At the r²SCAN+rVV10 level, C₁₁H₁₄Ag₂I₃NS₂ (space group P1̄) shows a hole mass (along a) of 1.3 m_e.
At the r²SCAN+U+rVV10 level, CrScO₂Br₂ (space group Pmm2) shows a hole mass (along b) of 0.47 m_e and a hole mass (along a) of 6.8 m_e.